HSE06+SOC gives free holes in AgAlGeTe4 (I-4) a maximum S²σ/τ at 300 K for abs(S) ≥ 100 μV/K of 3.0 ×10¹⁰ W/(m K² s) and a maximum S²σ/τ at 600 K for abs(S) ≥ 100 μV/K of 22 ×10¹⁰ W/(m K² s).
r2SCAN+D3(BJ) predicts that tin disulfide (R-3m) has a volume per atom of 23.0 Å³ per atom.
HSE06 gives Te_Sb in LaSb3Te6 (P21/m) (2e (0.95, 0.25, 0.69)) (remark: further charges may be stable) a transition level ε(+/−) measured from the VBM of 0.45 eV and a transition level ε(+/−) measured down from the CBM of 0.38 eV.
r2SCAN gives AlCrSbO6 (P-421m) an elastic shear modulus of 130 GPa and an E of 328 GPa.
r2SCAN gives Ti2VIr2CuAl2 (P-4m2) an elastic shear modulus of 95.8 GPa, an E of 247 GPa, a Poisson ratio (ν) of 0.29, a ρ_calc of 9.51 g/cm^3, a K of 194 GPa and a universal anisotropy index (5G_V/GR + KV/KR − 6) of 0.74.
r2SCAN predicts that zinc hexafluorosilicate (R-3) has an elastic shear modulus of 39.1 GPa, an E of 87.9 GPa, a Poisson ratio (ν) of 0.12, a ρ_calc of 3.90 g/cm^3, a K of 34.1 GPa and a universal anisotropy index (5G_V/GR + KV/KR − 6) of 2.5.
r2SCAN+rVV10 gives amorphous Y2O3–ZrO2 (39.9 mol% Y2O3, 60.1 mol% ZrO2) (remark: a learned potential made the glass) a volumetric mass density of 5.292 g/cm^3, an E of 129.194 GPa, a mean cation coordination number of 6.384, a mean bond length of 2.224 Å and an E_form of -3.778 eV per atom.
r2SCAN predicts that BaAu2Si2 (Fddd) has a ρ_calc of 8.49 g/cm^3.
r2SCAN+rVV10 gives the cubic TiN(100)/chalcopyrite AgInTe2(001) interface a minimum distance across the interface d_min of 2.87 Å and an interface dipole potential step ΔV of -2.95 eV.
r2SCAN predicts that ZrAg4 (I4/m) has an absorptive part of the interband relative permittivity at 3 eV of 11 and an absorptive part of the interband relative permittivity at 5 eV of 7.5.
r2SCAN predicts that TiNbAs (Pmmn) has a ΔEf of -0.75 eV per atom.
r2SCAN gives Ba6SnNb4O18 (R-3m) a phonon contribution to the Helmholtz free energy (T = 50 K) of 57 meV/atom, a phonon contribution to the Helmholtz free energy (T = 100 K) of 55 meV/atom, a phonon contribution to the Helmholtz free energy (T = 200 K) of 43 meV/atom, a phonon contribution to the Helmholtz free energy (T = 298 K) of 23 meV/atom, a phonon contribution to the Helmholtz free energy (T = 600 K) of -77 meV/atom and a phonon contribution to the Helmholtz free energy (T = 1000 K) of -266 meV/atom.